{"formula": "CaMgGe", "sg": "Pnma, No. 62", "case": "at 600 K", "xc": "DFT-r2SCAN", "a-axis phonon thermal conductivity κph [W/m·K]": 2.3, "phonon thermal conductivity along b [W/m·K]": 2.4, "lattice thermal conductivity along [001] [W/m·K]": 2.2}
{"formula": "SrNb4O6", "sg": "P4/mmm, No. 123", "xc": "PBEsol+DMFT at 600 K", "magnetic-ion contribution to the states at the poorer edge of the DMFT gap (0 if there is no gap or a wide band sets it) [%]": 0.00}
{"formula": "AlB2-type VB2", "case": "+3% shear strain between [0001] and [1-100]", "xc": "PBEsol+DMFT", "largest local d moment surviving at long times in the paramagnet [μ_B]": 0.114, "largest instantaneous d-shell magnetic moment [μ_B]": 1.761, "quasi-particle mass in units of the bare band mass": 1.190}
{"formula": "MgCd2P2", "sg": "P-3m1, No. 164", "xc": "DFT-r2SCAN", "enthalpy of formation [eV/atom]": -0.32}
{"formula": "In4SiS4", "sg": "Cc, No. 9", "xc": "HSE06+SOC", "intrinsic thermopower at 600 K [μV/K]": 132, "intrinsic thermopower at 900 K [μV/K]": 80}
{"formula": "K2LiAlH6", "sg": "R-3m", "xc": "DFT-r2SCAN", "highest polar LO phonon frequency [cm⁻¹]": 1449}
{"formula": "cubic ScPt(110) on hexagonal WC(10-11)", "xc": "r²SCAN+rVV10", "interface separation energy [J m⁻²]": 3.34, "closest atomic contact across the interface [Å]": 2.39, "Φ(ScPt) − Φ(WC) [eV]": -0.513}
{"formula": "LiYbS2", "sg": "R-3m, No. 166", "xc": "DFT-r2SCAN", "slope of ln(magnetic moment) vs. ln(volume)": -0.02, "hydrostatic bulk modulus [GPa]": 49.7}
{"formula": "Cs2CaF4", "sg": "I4/mmm", "case": "(001) surface, 7.4 Å film", "xc": "DFT-HSE06", "surface EA [eV]": 0.48}
{"formula": "Ca2CuRuO6", "sg": "P2_1/c, No. 14", "case": "at 300 K", "xc": "DFT-r2SCAN", "phonon frequency below which 50% of the heat is carried [cm⁻¹]": 81, "phonon frequency below which 90% of the heat is carried [cm⁻¹]": 202}
{"formula": "Sn2CrMoS8", "sg": "P3m1", "xc": "r²SCAN+rVV10", "remark": "not the ground state; doubtful: differences from other cells or methods may come from unequal k-meshes, smearings or other settings; without LO-TO splitting", "highest phonon wavenumber at q = 0 (without LO–TO splitting) [cm⁻¹]": 419}
{"formula": "WGaAl4", "sg": "P6322", "xc": "DFT-r2SCAN", "Bader partial charge averaged over Ga sites [e]": -0.68, "Bader partial charge averaged over Al sites [e]": 0.85}